HgCoPuO₆ (P-31c) by r2SCAN+U → cell volume V 227.5 Å³, number of formula units Z 2
Li₄VCl₆F (R3m) by r2SCAN+U → cell volume V (hexagonal axes) 775.1 Å³, number of atoms in the cell 36, volume per atom 21.53 Å³